- CrNbI6 (space group Cm): HSE06 hybrid DFT largest magnitude of the magnetisation integrated over one Cr-centred atomic sphere 3.24 μB, largest magnitude of the magnetisation integrated over one Nb-centred atomic sphere 1.26 μB
- CuGeOP (space group #160): SevenNet-0 (machine-learned potential) elastic constant C44 20.45 GPa, isotropic Poisson ratio (VRH) 0.364, polycrystalline longitudinal elastic wave velocity vl 4.632 km/s, polycrystalline shear wave velocity 2.144 km/s, Debye temperature from elastic constants 288.6 K
- Ca2NbO3 (space group Immm), on the lattice of Ca2VO3: r2SCAN meta-GGA (remark: doubtful: a missing or small moment may come from starting with too little spin, or none) density of electronic states g(E) within roughly 0.4 eV on either side of the Fermi level 0.470 states/eV per atom
- AuCuPdSc (space group #119): r2SCAN meta-GGA average atomic basin volume of scandium from Bader analysis 10.0 Å³, average atomic basin volume of palladium from Bader analysis 18.2 Å³, average atomic basin volume of copper from Bader analysis 13.8 Å³, average atomic basin volume of gold from Bader analysis 21.0 Å³
- Au₃La₃Zn₈ (space group #12): r2SCAN meta-GGA number of electrons in occupied 3d states per Zn atom 10, centroid of the occupied Zn 3d PDOS (EF = 0) -7.48 eV
- Br₄ORbV (space group #5): HSE06 hybrid DFT theoretical minimum direct band gap 1.97 eV, theoretical band-gap energy (incl. SOC) 1.92 eV
- NiFe5O8 (space group C2/m): r²SCAN+U electron density-of-states effective mass 2.1 m_0, conduction band effective density of states Nc at room temperature 7.7e+19 cm⁻³, energy of the next same-spin conduction band above the lowest conduction band 0.18 eV, energy separation to the opposite-spin conduction band minimum 0.70 eV, hole effective mass 3.1 m_0, m*_DOS,h 1.9 m_0
- CuMg₂Pt₃ (space group #65): r2SCAN meta-GGA real part ε1 of the complex permittivity for 633 nm light -5.3, ε″(633 nm) 16